DFT results

HSE06 + SOC predicts that holes in Au3SbS3 in R3c has a S (900 K, doping 1e+18 cm⁻³) of 679 μV/K, a S (900 K, doping 1e+19 cm⁻³) of 482 μV/K, a S (900 K, doping 1e+20 cm⁻³) of 293 μV/K and a S (900 K, doping 1e+21 cm⁻³) of 144 μV/K.

DFT (r2SCAN) gives Co3Ni in I4/mmm, tetragonal an elastic shear modulus of 102 GPa, a modulus of elasticity in tension of 265 GPa, a transverse contraction ratio of 0.30, a theoretical density of 9.14 g cm⁻³, a modulus of hydrostatic compression of 217 GPa and a universal elastic anisotropy index of 1.8.